| Formula | Symmetry | System | Functional | Remark | Result | experimental value |
|---|---|---|---|---|---|---|
| Cr3Mn2KTe8 | C2/m | - | r²SCAN+rVV10 | - | worst-axis ρ0λ 80.6 ×10⁻¹⁶ Ω m²; transport spin polarization Pt 84 % | - |
| Ni3PtSi4 | P21/m | dilute P solute | r2SCAN | it replaces Si | E_sol at the solubility limit 0.54 eV; ΔV 0.1 Å³ per solute atom | - |
| Ir2NiCo | I-4m2 | double counting: fixed, bands: pbesol, kelvin: 600 | PBEsol+DMFT at 600 K with a fixed double counting | - | share of the density of states projected onto magnetic ions at the poorer gap edge in dynamical mean-field theory (0 if there is no gap or a wide band sets it) 0.00 % | - |
| AlAgY | P-62m | (10-10) facet, 18.6 Å film | r²SCAN+SOC | - | work function φ 3.2 eV | - |
| IrCa2Ge2 | P4/mbm | - | r2SCAN | - | calculated energy gap 0.0 eV | - |
| ordered Ga0.25Al1.75O3 | R-3 | V_O, site 18f at 0.0 0.16 0.25 | r²SCAN with HSE06 band edges | further charges may be stable | charge-state transition level (-/2-) referenced to the VBM 7.28 eV; charge-state transition level (-/2-) under the CBM 0.13 eV | - |
| SnRh2Ca | P4/mmm | - | r2SCAN | - | Ca 3d partial density of states at the Fermi level per eV per Ca atom 0.054; Rh 4d partial density of states at the Fermi level per eV per Rh atom 0.25; Sn 5s partial density of states at the Fermi level per eV per Sn atom 0.039; Sn 5p partial density of states at the Fermi level per eV per Sn atom 0.17 | - |
| K2C2O4·H2O | C2/c | - | r2SCAN | - | highest polar LO phonon frequency 3407 1/cm | - |
| SiC | Pbam | - | r2SCAN | - | density ρ 3.16 g/cm³; signed distance to the hull of all other phases (positive above) 57 meV atom⁻¹; atomisation energy per atom 6.38 eV/atom | SiC (hexagonal, P63mc): density = 3.16 g/cm³; SiC (β, F-43m): cohesive energy = 1227 kJ/mol (0 K, from formation enthalpies) |
| F-43m SiGe(110) on P63/m Si3N4(10-10) | - | - | r²SCAN+rVV10 | - | interface separation energy 2.37 J/m2; shortest interatomic distance across the interface 1.74 Å; interface dipole barrier -0.70 eV | - |
| Pm-3m BaNbO3(111) on R-3m Bi2Te3(0001) | - | - | r²SCAN+rVV10 | this method failed a lab check: work of separation | interface separation energy 1.53 J/m2 | - |
| TiCr3Li3O8 | R-3m | - | r²SCAN+U shifted to the HSE06 gap | - | long-wavelength index of refraction 2.05; electronic contribution to the dielectric constant 4.19; n(589 nm) 2.10; optical anisotropy Δn in the long-wavelength limit 0.200; birefringence at a wavelength of 589 nm 0.223; Abbe number 30 | - |
| Ca2PdP2O8 | C2/m | - | r²SCAN shifted to the HSE06 gap | - | photon energy hν at the 1 per micron onset of direct absorption 3.87 eV; calculated absorption onset energy minus bandgap 0.19 eV; photon energy hν at the 10 per micron onset of direct absorption 5.09 eV; 589 nm absorption coefficient due to k-conserving transitions 0.00 per μm; photovoltaic efficiency limit of a 0.5 μm film from direct optical transitions 0.2 % | - |
| a-ZrO2 with a largely disordered CaRu overlayer, interfacial oxygen 2 nm⁻² | - | - | r2SCAN | a learned potential made the glass; this method failed its lab check | effective workfunction Φ_eff 3.354 eV | - |
| NbTaMg4N6 | Cm | +0.8% biaxial strain in the (100) plane | PBEsol | - | E_strain 0.807 meV atom⁻¹; mean in-plane stress (negative in compression) 1.240 GPa | - |
| Al4Pd3Sr2Si | P-4m2 | - | r2SCAN | - | principal component of the electric field gradient at the strontium site 2.78 ×10²¹ V/m²; Sr quadrupolar asymmetry parameter ηQ 0.87; modulus of the strontium nuclear quadrupole coupling e²Qq/h 20.5 MHz; maximum strontium nuclear quadrupole resonance (NQR) frequency 3.19 MHz; principal component of the electric field gradient at the silicon site -4.19 ×10²¹ V/m²; Si quadrupolar asymmetry parameter ηQ 0.00 | - |
| Ho2BaO4 | Pnma | at 600 K | r2SCAN | - | median group velocity of heat-carrying phonons along the direction of lowest thermal conductivity 2.1 km s⁻¹; median lifetime of heat-carrying phonons along the direction of lowest thermal conductivity 11 ps | - |
| Zn3SSeTe | Imm2 | - | HSE06@PBE | - | calculated energy gap 2.0 eV | - |
| HgZn7Se8 | P3m1 | - | PBEsol | - | C13 39.06 GPa; C33 115.9 GPa; C44 22.48 GPa; VRH Poisson's ratio 0.317; polycrystalline longitudinal sound velocity 4.094 km s⁻¹; speed of sound (shear waves, polycrystal) 2.118 km s⁻¹ | - |
| interface of β-AlGaO3 with β-Al0.5Ga1.5O3, strained to β-Ga2O3 (001) | - | - | a dielectric-dependent hybrid + SOC | this method failed a lab check: barrier for holes | valence band offset Ev(β-AlGaO3) − Ev(β-Al0.5Ga1.5O3) -0.159 eV | - |
| Rh2TiSc | P4/mmm | - | r2SCAN | - | plasma frequency 5.15 eV; vF,rms 4.15 ×10⁵ m/s; resistivity–mean free path product (ρλ) 8.29 ×10⁻¹⁶ Ω m²; minimum unscreened plasma frequency 4.26 eV; maximum plasma frequency 5.54 eV; ρλ along the most favorable axis 7.13 ×10⁻¹⁶ Ω m² | - |
| BSi2P | I-42d | (110) facet, 8.8 Å film | HSE12s | doubtful: the k-mesh, or the interpolation on it, may be too coarse | calculated energy gap 0.0 eV | - |
| BaB2O4 | R-3c | (10-110) surface, ending in O over BO | r2SCAN | - | specific surface energy 0.4 J/m2 | - |
| BaLaAu3 | Cmcm | - | r2SCAN | - | CIE L* 73; a* 2; CIELAB b* (+ yellow, − blue) 4; C* 4 | - |